Calculated properties

At the HSE06 level, Ba3Bi2(PO4)4 in C2/c shows a calculated E_gap of 5.5 eV.

According to HSE06, a random alloy of PbTe0.257S0.743 in Fm-3m has a calculated E_gap of 0.9 eV.

At the HSE06 level, TiSn7O16 in Cmmm shows a calculated E_gap of 3.2 eV.

According to rMS-RPBEl, Hf2WSi6 in C222 has a calculated E_gap of 0.0 eV.